First-principles data

monoclinic AlGaInYN4 (Pm) by r2SCAN+D3(BJ) => unit cell volume (Z = 1) 106.8 Å³
orthorhombic ordered GaP0.75As0.25 (Pmm2) by HSE06 hybrid DFT => unit cell volume (8 atoms) 167.4 Å³
hexagonal Ga2B2N3As (P-6m2) by rev-vdW-DF2 => unit cell volume 112.8 Å³, number of atoms in the cell 8
GaAl3O6 (Cm) by DFT (PBEsol) => unit cell volume 195.3 Å³, number of formula units Z 2
Cu2CdGeTeS3 (Cm) by r2SCAN meta-GGA => unit cell volume (Z = 2) 348.0 Å³
chalcopyrite silver aluminum ditelluride by DFT-LDA => unit cell volume (Z = 4) 465.8 Å³
trigonal Zn2CdS2Se (P3m1) by PET-OMat-S+D3(BJ) (machine-learned potential) => unit cell volume (Z = 1) 133.6 Å³, volume per atom 22.27 Å³
tetragonal niobium subnitride (Nb2N) (I4_1/amd) by r2SCAN+rVV10 => unit cell volume 158.8 Å³, number of atoms in the cell 12